Task: estimate the strained cells' stresses (r²SCAN) result for GaPON2 (P21, #4) (temperature: 300, bands: hse06, carriers: electrons, doping: 19).
Answer: longitudinal modulus, as AMSET was given it 181 GPa